| Compound | Symmetry | Functional | σSH (HSE06) [ħ/e S/cm] | HSE06 intrinsic SHC for a spin current polarized along its flow direction [ħ/e S/cm] |
|---|---|---|---|---|
| HfSiAs | P4/nmm, No. 129 | HSE06, intrinsic part, bands filled at 300 K | -250 | 50 |